DFT results

Calculations on LaYGa2O6 (#26) with DFT-HSE06 yield a calculated E_g of 5.44 eV. With G0W0 with spin-orbit coupling, we obtain for As16S17 (#3) a calculated E_g of 2.89 eV. With DFT-HSE06, we obtain for MnTi3Sb2(PO4)6 (#1) a calculated E_g of 1.44 eV. Calculations on orthorhombic MnSb2S4 with DFT-HSE06 yield a calculated E_g of 1.64 eV. In the lab, MnSb2S4 (phase not stated) shows a band gap of 1.0 eV (600 to 750 K, thermal gap, electrical conductivity).